Crystal & Space group & System & Method & SCPH vibrational entropy S_vib at room temperature (r2SCAN-corrected potential) [J/(mol K)] & Onset temperature of phonon stability (SCPH, ML potential corrected to r²SCAN) [K] & Degree of anharmonicity σ at room temperature from SCPH with a machine-learned potential corrected to r2SCAN, neglecting zero-point vibrations \\
\hline
MgBe2Cl6 & C2/c & temperature: 300 & self-consistent phonons (a learned potential corrected by r²SCAN+rVV10, on DFT's structure as the potential relaxed it when warm) & 237.6 & 0.0 & 0.26 \\